| compound | symmetry | method | remark | result |
|---|---|---|---|---|
| C17H15NO4S | P-1 | hybrid DFT (HSE06) | - | computed band gap 3.77 eV |
| melt-quenched amorphous InAsTe (atomic ratio In:As:Te = 20:8:72) | - | r²SCAN+rVV10 | a learned potential made the glass | mean Born charge (As) 1.36 e; mean Born charge (In) 2.98 e; mean Born charge (Te) -0.98 e |